formula, symmetry, theory, result
SrIrBN, "P4/nmm, No. 129", GGA-PBEsol, unit-cell volume 112.5 Å³; number of atoms in the cell 8
Mg2BeBN3, "P63/mmc, No. 194", r²SCAN, unit-cell volume (Z = 2) 150.6 Å³
α-Zr2N2S, -, PET-OMat-S (machine-learned potential), unit-cell volume 73.43 Å³; number of atoms in the cell 5
Ba2Rh2Zn3, C2/m, r²SCAN, unit-cell volume 317.5 Å³; number of formula units Z 2
C15b ZrNi5, -, HSEsol, unit-cell volume 288.7 Å³; number of atoms in the cell 24
MgCrO2, "I4/mcm, No. 140", r2SCAN+U, unit-cell volume (16 atoms) 171.8 Å³; volume per atom 10.74 Å³
Pb3HfTi2O9, "Pmm2, No. 25", r²SCAN, unit-cell volume (Z = 1) 201.1 Å³
LaRhPdIn2, "P4/nmm, No. 129", GGA-PBEsol, unit-cell volume (Z = 2) 219.2 Å³
barium disulfide (BaS2), "Cmce, No. 64", PBE+D3(BJ), unit-cell volume (Z = 16) 1418 Å³
Fe2AuGa, P4/mmm, revPBE, unit-cell volume (4 atoms) 57.68 Å³
HfTaN2, "I41/amd, No. 141", HSE, unit-cell volume 175.9 Å³; number of formula units Z 4
Cs2CuAuCl6, "I4/mmm, No. 139", WC, unit-cell volume (Z = 2) 538.6 Å³; volume per atom 26.93 Å³
Ta2ZrMoC4, "Pmmm, No. 47", PET-OMat-S (machine-learned potential), unit-cell volume 91.32 Å³; number of formula units Z 1
ordered Sr0.8Ca0.2O, "I4/m, No. 87", DFT-LDA, unit-cell volume 314.4 Å³; number of atoms in the cell 20; volume per atom 15.72 Å³
perovskite sodium trifluorozincate, -, HSE06+D3, unit-cell volume (20 atoms) 229.6 Å³
Zr3InN, "Pm-3m, No. 221", HISS, unit-cell volume (Z = 1) 90.33 Å³; volume per atom 18.07 Å³
C3S2, Cmce, r2SCAN+D3(BJ), unit-cell volume (Z = 4) 414.1 Å³
CsErSiS4, P212121, r2SCAN+rVV10, unit-cell volume 728.6 Å³; number of formula units Z 4
Sc2InYN4, P2/m, rVV10, unit-cell volume 103.3 Å³; number of formula units Z 1; volume per atom 12.91 Å³
HfVSi, "F-43m, No. 216", GGA-PBE, unit-cell volume (Z = 4) 233.6 Å³
ZrNbPd2Si4, "Pm, No. 6", r²SCAN, unit-cell volume (8 atoms) 127.6 Å³
ZrTaRu2, "P4/mmm, No. 123", DFT-LDA, unit-cell volume (4 atoms) 63.66 Å³
CsRbHgTe, "F-43m, No. 216", SevenNet-0+D3(BJ) (machine-learned potential), unit-cell volume 639.7 Å³; number of formula units Z 4
Cu2Mg11O13, "C2/m, No. 12", r²SCAN, unit-cell volume (Z = 2) 484.1 Å³